Calculated properties

| Crystal | Space group | Theory | Result |
|---|---|---|---|
| K4IrO4 | I4/m | DFT-PBEsol | unit cell volume 325.2 Å³; number of atoms in the cell 18 |
| SrCd6Zn4 | P-6m2, hexagonal | hybrid DFT (HSE06) | unit cell volume (11 atoms) 238.0 Å³ |
| Zr7Sn16TcO47F | Cm, monoclinic | DFT (r2SCAN) | volume of the unit cell 1764 Å³; number of formula units Z 2 |
| Cd4ZnTe5 | Imm2, orthorhombic | bond-order (force field) | unit cell volume 652.1 Å³; number of formula units Z 2 |
| Sn2Si3GeC4 | P3m1, trigonal | DFT-PBE | unit cell volume 148.7 Å³; number of formula units Z 1 |
| BaFeO2 | P3121, trigonal | r2SCAN+U | cell volume V (12 atoms) 204.5 Å³ |
| Pd9Mg2Cd | P-3m1 | MS-B86bl | unit cell volume (12 atoms) 184.5 Å³ |
| Ag3Rh | P-6m2, hexagonal | DFT (r2SCAN) | volume of the conventional unit cell 65.03 Å³; number of atoms in the cell 4; volume per atom 16.26 Å³ |
| Pb2ZrSnO6 | Amm2, orthorhombic | DFT-PBE | conventional cell volume 293.7 Å³; number of atoms in the cell 20 |
| Pd3AgBi | P21/m | r2SCAN+rVV10 | volume of the unit cell (10 atoms) 170.3 Å³ |
| Be2Si2AsP3 | C2, monoclinic | DFT (r2SCAN) | unit cell volume 275.5 Å³; number of formula units Z 2 |
| Th2CuAgAs2O2 | P-4m2, tetragonal | DFT (r2SCAN) | conventional cell volume 140.1 Å³; number of atoms in the cell 8 |
| K2AgAuTe2 | P-6m2, hexagonal | DFT (r2SCAN) | unit-cell volume 189.6 Å³; number of atoms in the cell 6; volume per atom 31.59 Å³ |
| CaAl2Si2-type BaCd2As2 | P-3m1 | r2SCAN+rVV10 | cell volume 136.1 Å³; number of formula units Z 1 |
| NiTaN2 | R-3m, rhombohedral | DFT (r2SCAN) | volume of the unit cell (hexagonal axes, Z = 3) 147.1 Å³; volume per atom 12.26 Å³ |
| CaLa3Al6Th4Si6O10 | R3m, rhombohedral | DFT (r2SCAN) | conventional cell volume (hexagonal axes) 1627 Å³; number of atoms in the cell 90 |
| Sb4SeS | Pc | MACE-MPA-0 (machine-learned potential) | unit-cell volume 349.8 Å³; number of atoms in the cell 12 |
| NaSbO3 | Cmcm, orthorhombic | DFT-PBEsol | unit cell volume (40 atoms) 463.7 Å³ |
| AgAuS4 | P2/c, monoclinic | DFT (r2SCAN) | unit-cell volume 250.9 Å³; number of atoms in the cell 12 |
| InGa2AlP3N | Cm, monoclinic | DFT-PBEsol | cell volume V 299.0 Å³; number of atoms in the cell 16 |
| ZrGeSi2O8 | P3m1, trigonal | PET-OMat-S (machine-learned potential) | unit-cell volume 256.1 Å³; number of formula units Z 1 |
| body-centered cubic Nb | - | MACE-MPA-0 (machine-learned potential) | unit cell volume (2 atoms) 36.50 Å³ |
| Cs4TiTe4 | P-421c, tetragonal | DFT-PBE | unit cell volume (18 atoms) 940.1 Å³ |
| AcGaO | Cmcm, orthorhombic | DFT (r2SCAN) | cell volume (Z = 4) 282.7 Å³ |